At the PBEsol level, NiSiTe [F-43m, No. 216] shows a calculated bandgap energy of 0.00 eV.
According to r²SCAN+rVV10, Ge(OH)2 [P-3m1] has a calculated bandgap energy of 0.74 eV.
At the PBEsol level, zinc-blende BeSe [F-43m] (+2.4% uniaxial strain along [110]) shows a calculated bandgap energy of 2.30 eV. In experiments on unstrained BeSe (adamantine, F-43m), the band gap is 4.3 eV (300 K).
According to r2SCAN, Ni2Ta9S6 [P-62m] has a calculated bandgap energy of 0.00 eV.
At the HSE06 level, RhTeBr [P3m1] shows a calculated bandgap energy of 1.43 eV.
At the r2SCAN level, Tm2Zn17 [R-3m, No. 166] (remark: 4f levels left out) shows a calculated bandgap energy of 0.00 eV.
According to HSE06, Rb2SnBr5Cl [I4mm] has a calculated bandgap energy of 2.18 eV.
At the HSE06 level, TiBr2Cl4 [P1, No. 1] shows a calculated bandgap energy of 2.29 eV.
According to r2SCAN, BaThB2C2 [C2/m] has a calculated bandgap energy of 0.00 eV.
At the HSE06 level, ZrSiC2 [P3m1, No. 156] shows a calculated bandgap energy of 1.50 eV.
At the rSCAN level, CaZnC2O6 [R-3, No. 148] shows a calculated bandgap energy of 4.71 eV.
At the HSE06@PBE level, α-MgH2 (+6.75% shear strain between [001] and [100]) shows a calculated bandgap energy of 4.64 eV.